Crystal  Symmetry  Case  Method  Remark  Result
KSi2P3  No. 15  Si_P center, Wyckoff site 8f, x = 0.13, y = 0.19, z = 0.32  r²SCAN with HSE06 band edges  -  number of unpaired electrons (q = +1) 0.00; number of unpaired electrons (q = 0) 1; number of unpaired electrons (q = -1) 0.00
Nb3B2  P4/mbm  at 600 K  r2SCAN  metallic, and in good metals electrons carry most of the heat; by r2SCAN, their part is 83 W/(m K) at 300 K; the lattice part leaves out scattering by electrons, so may be too high  lattice thermal conductivity κL 62 W m⁻¹ K⁻¹; kL (no isotope scattering) 62 W m⁻¹ K⁻¹; κ_lat (grain size 100 nm) 30 W m⁻¹ K⁻¹; lattice component of thermal diffusivity 20 mm²/s; CV per unit volume 3.05 MJ/(m³ K); Cv-weighted anharmonic phonon linewidth as % of frequency 0.63